Formula; Symmetry; Method; Remark; Magnetic moment per formula unit [μB]
monoclinic Ru₂Co₃; C2/m; mBEEF; another spin order may be lower; 6.75